Simulation summary

Calculations on Hf4TaRu5 (P4/mmm, tetragonal) with DFT (r2SCAN) yield a mean imaginary dielectric constant ε₂ due to interband transitions at wavelengths of 800 to 2500 nm of 31. Calculations on Cs2VW3O12 (R-3m, rhombohedral) with hybrid DFT (HSE06) yield a computed Eg of 2.20 eV.